First-principles data

Formula; Symmetry; Case; Method; Remark; Result
monoclinic Ba8PdAu2; C2/m; -; DFT-r2SCAN; -; "Drude plasma frequency 1.58 eV; √⟨v_F²⟩ 2.18 ×10⁵ m/s; product of electrical resistivity ρ and carrier mean free path λ 47.4 ×10⁻¹⁶ Ω m²; maximum Drude plasma frequency 1.76 eV; figure of merit ρλ along the optimal transport axis 39.0 ×10⁻¹⁶ Ω m²"
monoclinic MoCrAl2Ge2; C2; -; DFT-r2SCAN; -; "ρ_calc 6.56 g/cm^3; energy above the convex hull of competing phases 34 meV/atom; cohesive energy Ec 4.19 eV atom⁻¹; DOS at the Fermi level 0.21 per eV per atom"
Ni2SiO4 spinel; -; neutral oxygen vacancy (V_O), O-rich limit; r2SCAN+U; -; change in total magnetic moment 0.0 μ_B
tetragonal ordered AgI0.25Br0.75; I-42m; -; r2SCAN+rVV10; -; CBM effective mass 0.23 m₀
Zr5Al3P; P63/mcm; -; DFT-r2SCAN; -; "hyperbolic bandwidth 0.00 eV; mean imaginary dielectric constant ε₂ due to interband transitions at wavelengths of 800 to 2500 nm 32"
zirconium disulfide (0001)/indium vanadate (010) interface; -; -; r2SCAN+rVV10 with HSE06 band edges; -; "barrier height for holes going from the film to the substrate 2.86 eV; barrier height for electrons going from the substrate to the film -0.114 eV"
tetragonal Ga4NPAs2; P-4m2; neutral arsenic-on-phosphorus antisite (As_P), 32-atom host supercell; DFT-r2SCAN; -; "average outward breathing displacement of the defect's nearest neighbours 0.059 Å; largest atomic shift in the host crystal 0.059 Å"
HfO2-GeO2 glass (molar ratio 95:5); -; -; r2SCAN+rVV10; "a learned potential made the glass; this method failed its lab check; its conductivities tend to be low"; "diffuson thermal conductivity (Allen-Feldman) at room temperature 0.831 W m-1 K-1; heat diffusivity at room temperature 0.327 mm²/s"